Simulation summary

Formula & Space group & System & Functional & Average phonon thermal conductivity at 300 K from Boltzmann transport with the PBEsol functional [W/(m K)] \\
\hline
ScTaO4 & C2/m & temperature: 300 & Boltzmann equation in PBEsol & 9.20 \\